DFT results

[r2SCAN+rVV10] C16H12F3NO2 (P-1, #2): mean Bader charge on carbon atoms = 0.12 e, mean Bader charge on hydrogen atoms = 0.07 e, mean Bader charge on oxygen atoms = -0.49 e, mean Bader charge on nitrogen atoms = 0.36 e, mean Bader charge on fluorine atoms = -0.68 e
[DFT (r2SCAN)] Ag2Sr (Imma, #74): mean Bader charge on strontium atoms = 1.37 e, mean Bader charge on silver atoms = -0.68 e
[DFT (r2SCAN)] Sc4CN (P2/m, #10): mean Bader charge on scandium atoms = 1.16 e, mean Bader charge on carbon atoms = -2.38 e
[DFT (r2SCAN)] MgY4Ge4 (Pnma, #62): mean Bader charge on yttrium atoms = 1.57 e, mean Bader charge on magnesium atoms = 1.50 e, mean Bader charge on germanium atoms = -1.94 e
[DFT (r2SCAN)] Ga6Fe2Hf3 (Pmmn, #59): mean Bader charge on hafnium atoms = 1.38 e, mean Bader charge on iron atoms = -0.16 e, mean Bader charge on gallium atoms = -0.64 e
[DFT (r2SCAN)] TlCa3N (Pm-3m, #221): mean Bader charge on calcium atoms = 1.35 e, mean Bader charge on thallium atoms = -1.99 e, mean Bader charge on nitrogen atoms = -2.07 e
[DFT (r2SCAN)] Au3Mg2Sc2 (R-3m, #166): mean Bader charge on scandium atoms = 1.62 e, mean Bader charge on magnesium atoms = 1.56 e, mean Bader charge on gold atoms = -2.12 e
[r2SCAN+rVV10] Bi3La3Ca2 (P63/mcm, #193): mean Bader charge on calcium atoms = 1.28 e, mean Bader charge on lanthanum atoms = 1.10 e, mean Bader charge on bismuth atoms = -1.87 e
[DFT (r2SCAN)] Pt3CaP (P4mm, #99): mean Bader charge on calcium atoms = 1.46 e, mean Bader charge on platinum atoms = -0.54 e, mean Bader charge on phosphorus atoms = 0.17 e
[DFT (r2SCAN)] K2AsF8 (C2/m, #12): mean Bader charge on potassium atoms = 0.92 e, mean Bader charge on arsenic atoms = 3.28 e, mean Bader charge on fluorine atoms = -0.64 e
[DFT (r2SCAN)] Al8Fe4Mg (I4/mmm, #139): mean Bader charge on magnesium atoms = 1.63 e, mean Bader charge on iron atoms = -2.23 e, mean Bader charge on aluminum atoms = 0.91 e
[r2SCAN+rVV10] Rb2PoI6 (I4/m, #87): mean Bader charge on rubidium atoms = 0.86 e, mean Bader charge on polonium atoms = 1.16 e, mean Bader charge on iodine atoms = -0.48 e
[r2SCAN+rVV10] MgZnTe2 (Pnma): mean Bader charge on magnesium atoms = 1.60 e, mean Bader charge on zinc atoms = 0.65 e, mean Bader charge on tellurium atoms = -1.12 e
[DFT (r2SCAN)] V3B4 (Immm): mean Bader charge on vanadium atoms = 1.16 e, mean Bader charge on boron atoms = -0.87 e
[DFT (r2SCAN)] Sc2Mg2PtCuZn2 (P-4m2): mean Bader charge on scandium atoms = 1.51 e, mean Bader charge on magnesium atoms = 1.56 e, mean Bader charge on platinum atoms = -2.39 e, mean Bader charge on copper atoms = -1.56 e, mean Bader charge on zinc atoms = -1.10 e
[DFT (r2SCAN)] Tc2Lu Laves phase: mean Bader charge on lutetium atoms = 1.51 e, mean Bader charge on technetium atoms = -0.75 e
[DFT (r2SCAN)] RuYLa (P21/c, #14): mean Bader charge on lanthanum atoms = 1.02 e, mean Bader charge on yttrium atoms = 1.32 e, mean Bader charge on ruthenium atoms = -2.34 e
[DFT (r2SCAN)] Ga2Zn4Y (Cmmm, #65): mean Bader charge on yttrium atoms = 1.63 e, mean Bader charge on zinc atoms = -0.07 e, mean Bader charge on gallium atoms = -0.67 e
[DFT (r2SCAN)] Ga6Pd (Cmcm, #63): mean Bader charge on palladium atoms = -0.82 e, mean Bader charge on gallium atoms = 0.14 e
[DFT (r2SCAN)] InCuBaS3 (Cmcm, #63): mean Bader charge on barium atoms = 1.48 e, mean Bader charge on copper atoms = 0.44 e, mean Bader charge on indium atoms = 1.46 e, mean Bader charge on sulfur atoms = -1.13 e
[DFT (r2SCAN)] Ga4Zn3Ag4 (Pmmm, #47): mean Bader charge on silver atoms = -0.19 e, mean Bader charge on zinc atoms = 0.17 e, mean Bader charge on gallium atoms = 0.06 e
[DFT (r2SCAN)] Sr2AgAs2O8 (C2/m, #12): mean Bader charge on silver atoms = 1.05 e, mean Bader charge on strontium atoms = 1.69 e, mean Bader charge on arsenic atoms = 2.76 e, mean Bader charge on oxygen atoms = -1.25 e
[DFT (r2SCAN)] Sn12YbNa10 (I-43m, #217): mean Bader charge on sodium atoms = 0.81 e, mean Bader charge on ytterbium atoms = 1.32 e, mean Bader charge on tin atoms = -0.79 e
[r2SCAN+U] Mg3NiO4 (Pm-3m): mean Bader charge on magnesium atoms = 1.75 e, mean Bader charge on nickel atoms = 1.24 e, mean Bader charge on oxygen atoms = -1.62 e
[DFT (r2SCAN)] AlZnAg6 (P-6m2, #187): mean Bader charge on silver atoms = -0.23 e, mean Bader charge on zinc atoms = 0.35 e, mean Bader charge on aluminum atoms = 1.03 e
[DFT (r2SCAN)] Bi3AgO6 (P2/m, #10): mean Bader charge on silver atoms = 1.11 e, mean Bader charge on bismuth atoms = 1.95 e, mean Bader charge on oxygen atoms = -1.16 e
[r2SCAN+rVV10] Sc4SbTe4 (C2/m): mean Bader charge on scandium atoms = 1.63 e, mean Bader charge on antimony atoms = -1.66 e, mean Bader charge on tellurium atoms = -1.21 e
[r2SCAN+U] Sn2CoBa3O9 (P-3m1, #164): mean Bader charge on barium atoms = 1.59 e, mean Bader charge on cobalt atoms = 1.88 e, mean Bader charge on tin atoms = 2.55 e, mean Bader charge on oxygen atoms = -1.31 e
[r2SCAN+rVV10] BiAgRbBr6 (C2, #5): mean Bader charge on rubidium atoms = 0.86 e, mean Bader charge on silver atoms = 0.69 e, mean Bader charge on bismuth atoms = 1.53 e, mean Bader charge on bromine atoms = -0.51 e
[DFT (r2SCAN)] AlZn7 (P-6m2, #187): mean Bader charge on zinc atoms = -0.13 e, mean Bader charge on aluminum atoms = 0.91 e
[DFT (r2SCAN)] Zr3ZnN (Cmcm): mean Bader charge on zirconium atoms = 1.22 e, mean Bader charge on zinc atoms = -1.66 e, mean Bader charge on nitrogen atoms = -1.99 e
[r2SCAN+U] Na2PuO4 (Pbam): mean Bader charge on sodium atoms = 0.89 e, mean Bader charge on plutonium atoms = 2.65 e, mean Bader charge on oxygen atoms = -1.10 e